When Cs$_2$Hg$_3$I$_8$ (Cm) (gap: HSE06, wavelength: 589, thickness: 500) is calculated with r2SCAN with independent particles and HSE06's gap, at 589 nm, the refractive index at 589 nm, if that lies below the direct gap is 2.16 and the birefringence at 589 nm, if that lies below the direct gap is 0.127.
When beta-MoO$_4$Zn (gap: own, wavelength: 589, thickness: 500) is calculated with r2SCAN with independent particles and r2SCANh's gap, at 589 nm, the refractive index at 589 nm, if that lies below the direct gap is 2.50 and the birefringence at 589 nm, if that lies below the direct gap is 0.236.